Computed values

hybrid DFT (HSE06) predicts that Cs2NaAcCl6 (Fm-3m) has a volume of the conventional unit cell (40 atoms) of 1424 Å³.